DFT results

r²SCAN run on La5Sn3S (space group P63/mcm, hexagonal) finished: total spin moment (SOC included) = 0.99 μB per formula unit
GGA-PBEsol run on AgH3N3C3O3Cl (space group R3m, rhombohedral) finished: G_Hill = 3.54 GPa, Young's modulus (Voigt–Reuss–Hill average) = 9.80 GPa, second-order elastic constant C11 = 41.53 GPa, second-order elastic constant C12 = 25.80 GPa, second-order elastic constant C13 = 4.71 GPa
HSE06 run on Ti4Si2CN (space group P-3m1, trigonal) finished: calculated bandgap = 0.00 eV
r2SCAN+rVV10 run on Cu2HgSnTe2Se2 (space group C2) finished: modulus of elasticity in shear = 20.5 GPa, Young's modulus = 54.8 GPa, Poisson ratio = 0.34, density = 6.63 g cm⁻³, modulus of hydrostatic compression = 57.1 GPa, universal elastic anisotropy index = 0.91
r2SCAN+U run on BaAcMnO4 (space group I4mm) finished: worst-axis ρ0λ = 971 ×10⁻¹⁶ Ω m², current spin polarisation P = 100 %
r²SCAN run on Mg2Ir5InSi2 (space group P4/mbm, tetragonal) finished: ε2^inter(0.5 eV) = 100, ε2^inter(0.75 eV) = 47, ε2^inter(1 eV) = 23, ε2^inter(1.25 eV) = 20, ε2^inter(1.5 eV) = 19, ε2^inter(2 eV) = 14
diffusion Monte Carlo on cohesion (with LDA's fixed nodes) run on YAlCO (space group P63mc, hexagonal) finished: diffusion Monte Carlo cohesive energy = 6.44 eV per atom
r2SCAN+rVV10 run on BaPdSnSb (space group Cmcm, orthorhombic) finished: plasma frequency ωp = 3.70 eV, RMS Fermi velocity = 5.97 ×10⁵ m/s, interconnect figure of merit ρλ = 23.2 ×10⁻¹⁶ Ω m², ħω_p,min = 2.43 eV, maximum plasma frequency = 4.35 eV, ρλ along the most favorable axis = 17.4 ×10⁻¹⁶ Ω m²
r2SCAN+rVV10 shifted to the HSE06 gap run on Rb4Pm3TmS8 (space group R-3m) finished: RI at 589 nm (polarization ⊥ c) = 2.31, RI at 589 nm (along c) = 2.18
HSE06 run on hexagonal BN, N_B–H_i center (remark: the host may rearrange around N_B–H_i(-1)) finished: total magnetisation (charge state -1) = 0 Bohr magnetons
r²SCAN run on NiTiVS4 (space group Imma), (001) surface, ending in Ti2S4 over Ni finished: E_vac − EF = 5.27 eV
r²SCAN run on Sm2US5 (space group Pnma, orthorhombic) finished: elastic constant C44 = 45.7 GPa, elastic constant C55 = 43.2 GPa, elastic constant C66 = 42.1 GPa
LDA run on SbVO4 (space group I41/amd, tetragonal) (remark: doubtful) finished: effective mass of electrons = 0.81 m_0
DD-RSH-CAM run on Sn3O4 (space group P42/mbc, tetragonal), Va_O, 8g site at (0.33, 0.83, 0.25) (remark: further charges may be stable) finished: (-1/-2) charge transition level above the VBM = 2.63 eV, (-1/-2) charge transition level below the CBM = 0.28 eV
r2SCAN+U run on Dy5Mn2O12 (space group C2/m, monoclinic) finished: local magnetic moment on Mn excluding 4f moments = 2.56 Bohr magnetons
r²SCAN run on NiCu4Au3 (space group I4/mmm, tetragonal) finished: real relative permittivity (n² − k²) at 633 nm = -13, dielectric loss factor ε″ at 633 nm wavelength = 15
HSE06 run on MgHgZn2Se4 (space group I-42m), Se vacancy finished: (+2/0) charge transition level above the VBM = 0.92 eV, (+2/0) charge transition level below the CBM = 1.06 eV
r²SCAN run on Ca8InGa2 (space group C2/m) finished: volume dependence of the magnetic moment, ∂ln m/∂ln V = 1.61, modulus of hydrostatic compression = 26.8 GPa
PET-OMAD-S (machine-learned potential) run on HfTa2WSi2 (space group Fmm2, orthorhombic), Al_Si, 1 out of 12 finished: energy of substitution = 1.22 eV
r²SCAN run on LaPdScS3 (space group P21/m) finished: worst-axis ρ0λ = 416 ×10⁻¹⁶ Ω m²
r²SCAN run on V6Cr5Ir (space group Immm, orthorhombic) finished: density = 8.15 g cm⁻³
r²SCAN run on InF3 (space group R-3c, rhombohedral) finished: √⟨u²⟩ per Cartesian component for In at 0 K = 0.037 Å, √⟨u²⟩ per Cartesian component for F at 0 K = 0.068 Å
r2SCAN+rVV10 with HSE06 band edges run on R-3m NiBr2(0001) on Fm-3m Mg2Si(110) finished: ΔEv (NiBr2 relative to Mg2Si) = -2.16 eV, ΔEc (NiBr2 relative to Mg2Si) = 0.58 eV
r²SCAN run on CaGaIrO6 (space group P-31c, trigonal) finished: √⟨u²⟩ per Cartesian component for Ca at 0 K = 0.050 Å, √⟨u²⟩ per Cartesian component for Ga at 0 K = 0.042 Å, √⟨u²⟩ per Cartesian component for Ir at 0 K = 0.029 Å, √⟨u²⟩ per Cartesian component for O at 0 K = 0.058 Å
HSE06 with spin–orbit coupling run on AgCuZnSiTe4 (space group I-4), holes finished: maximum S²σ/τ at room temperature = 5.2 ×10¹⁰ W/(m K² s), maximum S²σ/τ at 600 K = 20 ×10¹⁰ W/(m K² s), maximum S²σ/τ at 900 K = 40 ×10¹⁰ W/(m K² s)
r2SCAN+rVV10 run on Rb2Y2PaS6 (space group C2/m, monoclinic) finished: electron occupation of the 3p subshell per sulfur atom = 4.8, centroid of the occupied S 3p PDOS (E_VBM = 0) = -3.54 eV
MACE-MPA-0 (machine-learned potential) run on Ti3TaGe2 (space group P2/m, monoclinic) finished: max. Γ phonon freq. (computed cell) = 275.1 cm⁻¹
LDA run on CuBi (space group P3, trigonal) finished: density = 10.23 g cm⁻³, energy relative to the most stable decomposition products = 100 meV/atom, DOS at the Fermi level = 0.39 per eV per atom
r2SCAN+U run on Li5Ni4AlO10 (space group P1) finished: cell volume per atom = 8.3 Å3/atom
r2SCAN+rVV10 run on Ba3In2SnBi6 (space group P-3m1) finished: ε2^inter(3 eV) = 9.3, ε2^inter(5 eV) = 5.0
r²SCAN run on Li2PdO2 (space group Immm) finished: Fröhlich polaron constant α of conduction electrons = 1.52, Eb (electron polaron) = 111 meV, m*_pol (electron) = 1.4 m_0, average longitudinal optical (LO) phonon energy = 72 meV
HSE06 run on KSrCuBr4 (space group P21/m) finished: calculated bandgap = 3.96 eV